Computed values

crystal & functional & DMFT spectral gap in the paramagnetic state [eV] & measured \\
\hline
gamma′-AlNi3 & r2SCAN+DMFT at 600 K with a fixed double counting, paramagnetic & 0.0 & band gap 0 eV (Cu3Au type, a metal, no gap) \\